First-principles data

orthorhombic NiTb₃Ge₂ (No. 62) / r2SCAN / energy above hull (E_hull): 0.0 meV/atom / density of states at the Fermi energy: 0.39 per eV per atom / unrenormalized Sommerfeld coefficient γ0: 5.52 mJ/(mol K²) / calculated density: 8.41 g cm⁻³ / net magnetisation without the 4f contribution: 0.89 μB per formula unit
orthorhombic Zn₅AgSr₂ (No. 63) / r2SCAN / energy above hull (E_hull): 36 meV/atom / cohesive energy (E_coh): 1.96 eV/atom / density of states at the Fermi energy: 0.47 per eV per atom / unrenormalized Sommerfeld coefficient γ0: 8.88 mJ/(mol K²) / calculated density: 5.79 g cm⁻³
tetragonal Zn₈Pt₄Mg (No. 139) / r2SCAN / energy above hull (E_hull): 86 meV/atom / cohesive energy (E_coh): 3.23 eV/atom / density of states at the Fermi energy: 0.31 per eV per atom / unrenormalized Sommerfeld coefficient γ0: 9.6 mJ/(mol K²) / calculated density: 10.82 g cm⁻³ / ΔEf with SOC: -0.426 eV/atom
monoclinic Mn₂TbBaO₆ (No. 14) / r2SCAN+U / energy above hull (E_hull): 51 meV/atom / density of states at the Fermi energy: 0.12 per eV per atom / unrenormalized Sommerfeld coefficient γ0: 2.8 mJ/(mol K²) / calculated density: 7.16 g cm⁻³ / net magnetisation without the 4f contribution: 7 μB per formula unit
ScRh4In3 (I4/mmm) / r2SCAN / energy above hull (E_hull): 0.0 meV/atom / cohesive energy (E_coh): 4.85 eV/atom / density of states at the Fermi energy: 0.38 per eV per atom / unrenormalized Sommerfeld coefficient γ0: 7.28 mJ/(mol K²) / calculated density: 10.14 g cm⁻³
trigonal Sr₉Ge₃N₂ (No. 164) / r2SCAN / energy above hull (E_hull): 33 meV/atom / cohesive energy (E_coh): 3.31 eV/atom / density of states at the Fermi energy: 0.47 per eV per atom / unrenormalized Sommerfeld coefficient γ0: 15.4 mJ/(mol K²) / calculated density: 4.19 g cm⁻³
orthorhombic InMg₅Sc₂ (No. 38) / r2SCAN / energy above hull (E_hull): 24 meV/atom / cohesive energy (E_coh): 2.53 eV/atom / density of states at the Fermi energy: 0.58 per eV per atom / unrenormalized Sommerfeld coefficient γ0: 10.96 mJ/(mol K²) / calculated density: 3.03 g cm⁻³
orthorhombic Ga₄Mg₄La₃ (No. 71) / r2SCAN / energy above hull (E_hull): 8 meV/atom / cohesive energy (E_coh): 3.25 eV/atom / density of states at the Fermi energy: 0.32 per eV per atom / unrenormalized Sommerfeld coefficient γ0: 8.2 mJ/(mol K²) / calculated density: 4.95 g cm⁻³
monoclinic Zn₃CuY₃ (No. 12) / r2SCAN / energy above hull (E_hull): 38 meV/atom / cohesive energy (E_coh): 3.29 eV/atom / density of states at the Fermi energy: 0.60 per eV per atom / unrenormalized Sommerfeld coefficient γ0: 9.94 mJ/(mol K²) / calculated density: 5.83 g cm⁻³
tetragonal AlGaPt₂La (No. 119) / r2SCAN / energy above hull (E_hull): 19 meV/atom / cohesive energy (E_coh): 5.47 eV/atom / density of states at the Fermi energy: 0.61 per eV per atom / unrenormalized Sommerfeld coefficient γ0: 7.20 mJ/(mol K²) / calculated density: 10.52 g cm⁻³ / ΔEf with SOC: -1.105 eV/atom
rhombohedral AlMg₃Y₄ (No. 166) / r2SCAN / energy above hull (E_hull): 3 meV/atom / cohesive energy (E_coh): 3.36 eV/atom / density of states at the Fermi energy: 0.85 per eV per atom / unrenormalized Sommerfeld coefficient γ0: 15.92 mJ/(mol K²) / calculated density: 3.58 g cm⁻³
tetragonal Ga₂Ti₆C (No. 123) / r2SCAN / energy above hull (E_hull): 36 meV/atom / cohesive energy (E_coh): 5.14 eV/atom / density of states at the Fermi energy: 0.70 per eV per atom / unrenormalized Sommerfeld coefficient γ0: 14.94 mJ/(mol K²) / calculated density: 5.34 g cm⁻³
orthorhombic SnRh₅Ti₂ (No. 55) / r2SCAN / energy above hull (E_hull): 0.0 meV/atom / cohesive energy (E_coh): 5.77 eV/atom / density of states at the Fermi energy: 0.38 per eV per atom / unrenormalized Sommerfeld coefficient γ0: 7.12 mJ/(mol K²) / calculated density: 10.25 g cm⁻³ / ΔEf with SOC: -0.787 eV/atom
orthorhombic CrBaS₃ (No. 62) / r2SCAN / energy above hull (E_hull): 86 meV/atom / cohesive energy (E_coh): 4.33 eV/atom / density of states at the Fermi energy: 0.29 per eV per atom / unrenormalized Sommerfeld coefficient γ0: 3.45 mJ/(mol K²) / calculated density: 4.29 g cm⁻³
tetragonal FeHfAs (No. 129) / r2SCAN / energy above hull (E_hull): 86 meV/atom / cohesive energy (E_coh): 5.31 eV/atom / density of states at the Fermi energy: 0.31 per eV per atom / unrenormalized Sommerfeld coefficient γ0: 2.19 mJ/(mol K²) / calculated density: 10.89 g cm⁻³ / ΔEf with SOC: -0.681 eV/atom
hexagonal GaZnLa (No. 194) / r2SCAN / energy above hull (E_hull): 24 meV/atom / cohesive energy (E_coh): 3.35 eV/atom / density of states at the Fermi energy: 0.39 per eV per atom / unrenormalized Sommerfeld coefficient γ0: 2.73 mJ/(mol K²) / calculated density: 6.47 g cm⁻³
Zr7Bi2 (P-62m) / r2SCAN / energy above hull (E_hull): 67 meV/atom / cohesive energy (E_coh): 5.15 eV/atom / density of states at the Fermi energy: 0.70 per eV per atom / unrenormalized Sommerfeld coefficient γ0: 14.76 mJ/(mol K²) / calculated density: 8.20 g cm⁻³ / ΔEf with SOC: -0.199 eV/atom
RbBi2F8 (C2/m) / r2SCAN / energy above hull (E_hull): 49 meV/atom / cohesive energy (E_coh): 3.66 eV/atom / density of states at the Fermi energy: 0.23 per eV per atom / unrenormalized Sommerfeld coefficient γ0: 5.9 mJ/(mol K²) / calculated density: 6.48 g cm⁻³ / ΔEf with SOC: -2.430 eV/atom
orthorhombic InCu₃Sr₄ (No. 25) / r2SCAN / energy above hull (E_hull): 82 meV/atom / cohesive energy (E_coh): 2.78 eV/atom / density of states at the Fermi energy: 0.71 per eV per atom / unrenormalized Sommerfeld coefficient γ0: 13.44 mJ/(mol K²) / calculated density: 4.48 g cm⁻³
orthorhombic Sn₄Ga₄Ba₃ (No. 71) / r2SCAN / energy above hull (E_hull): 59 meV/atom / cohesive energy (E_coh): 3.33 eV/atom / density of states at the Fermi energy: 0.33 per eV per atom / unrenormalized Sommerfeld coefficient γ0: 8.5 mJ/(mol K²) / calculated density: 5.91 g cm⁻³ / ΔEf with SOC: -0.552 eV/atom
MoCrNi6 (Fmmm) / r2SCAN / energy above hull (E_hull): 70 meV/atom / cohesive energy (E_coh): 4.59 eV/atom / density of states at the Fermi energy: 0.89 per eV per atom / unrenormalized Sommerfeld coefficient γ0: 16.88 mJ/(mol K²) / calculated density: 9.18 g cm⁻³
tetragonal Ru₂PuSi₂ (No. 139) / r2SCAN / energy above hull (E_hull): 0.0 meV/atom / cohesive energy (E_coh): 5.87 eV/atom / density of states at the Fermi energy: 0.45 per eV per atom / unrenormalized Sommerfeld coefficient γ0: 5.25 mJ/(mol K²) / calculated density: 9.89 g cm⁻³ / ΔEf with SOC: -0.832 eV/atom
tetragonal FeSc₂ (No. 139) / r2SCAN / energy above hull (E_hull): 110 meV/atom / cohesive energy (E_coh): 4.21 eV/atom / density of states at the Fermi energy: 0.28 per eV per atom / unrenormalized Sommerfeld coefficient γ0: 2.01 mJ/(mol K²) / calculated density: 4.34 g cm⁻³
Mg3Ag7Ga2 (I4/mmm) / r2SCAN / energy above hull (E_hull): 8 meV/atom / cohesive energy (E_coh): 2.69 eV/atom / density of states at the Fermi energy: 0.25 per eV per atom / unrenormalized Sommerfeld coefficient γ0: 7.0 mJ/(mol K²) / calculated density: 7.79 g cm⁻³
AuCu3-type Tl₃La / r2SCAN / energy above hull (E_hull): 0.0 meV/atom / cohesive energy (E_coh): 2.97 eV/atom / density of states at the Fermi energy: 0.54 per eV per atom / unrenormalized Sommerfeld coefficient γ0: 5.08 mJ/(mol K²) / calculated density: 10.86 g cm⁻³ / ΔEf with SOC: -0.473 eV/atom [experiment: formation enthalpy -0.4691 eV/atom (AuCu3 type, 298 K, DTA)]
rhombohedral Rh₄Mg₃Lu (No. 166) / r2SCAN / energy above hull (E_hull): 0.0 meV/atom / cohesive energy (E_coh): 4.54 eV/atom / density of states at the Fermi energy: 0.46 per eV per atom / unrenormalized Sommerfeld coefficient γ0: 8.64 mJ/(mol K²) / calculated density: 8.71 g cm⁻³
tetragonal InCoMn₂N (No. 123) / r2SCAN / energy above hull (E_hull): 140 meV/atom / cohesive energy (E_coh): 3.87 eV/atom / density of states at the Fermi energy: 0.30 per eV per atom / unrenormalized Sommerfeld coefficient γ0: 3.50 mJ/(mol K²) / calculated density: 7.72 g cm⁻³
orthorhombic VTa₅ (No. 65) / r2SCAN / energy above hull (E_hull): 56 meV/atom / cohesive energy (E_coh): 7.39 eV/atom / density of states at the Fermi energy: 1.05 per eV per atom / unrenormalized Sommerfeld coefficient γ0: 14.88 mJ/(mol K²) / calculated density: 15.13 g cm⁻³ / ΔEf with SOC: 0.012 eV/atom
Hf2Cu2GeSiAs2 (P-4m2) / r2SCAN / energy above hull (E_hull): 31 meV/atom / cohesive energy (E_coh): 4.92 eV/atom / density of states at the Fermi energy: 0.14 per eV per atom / unrenormalized Sommerfeld coefficient γ0: 2.64 mJ/(mol K²) / calculated density: 9.47 g cm⁻³ / ΔEf with SOC: -0.567 eV/atom
orthorhombic RuCr₃Nb₄ (No. 47) / r2SCAN / energy above hull (E_hull): 126 meV/atom / cohesive energy (E_coh): 5.31 eV/atom / density of states at the Fermi energy: 0.56 per eV per atom / unrenormalized Sommerfeld coefficient γ0: 10.56 mJ/(mol K²) / calculated density: 8.65 g cm⁻³
monoclinic NiCu₆Y₂Ba₄O₁₅ (No. 8) / r2SCAN+U / energy above hull (E_hull): 17 meV/atom / density of states at the Fermi energy: 0.16 per eV per atom / unrenormalized Sommerfeld coefficient γ0: 10.6 mJ/(mol K²) / calculated density: 6.26 g cm⁻³
orthorhombic Zn₂Cu₄Ge (No. 65) / r2SCAN / energy above hull (E_hull): 132 meV/atom / cohesive energy (E_coh): 3.14 eV/atom / density of states at the Fermi energy: 0.29 per eV per atom / unrenormalized Sommerfeld coefficient γ0: 4.83 mJ/(mol K²) / calculated density: 8.11 g cm⁻³